First-principles data

- SnAu₂Sr₂ [C2/m]: DFT-PBEsol cell volume (10 atoms) 266.5 Å³
- diamond cubic Si [Fd-3m]: DFT-PBEsol cell volume 161.0 Å³, number of atoms in the cell 8
- gallium monophosphide [P6̄m2]: DFT-PBEsol cell volume 34.19 Å³, number of atoms in the cell 2
- Zr₅CSb₃ [P6₃/mcm]: DFT-r2SCAN cell volume 359.3 Å³, number of formula units Z 2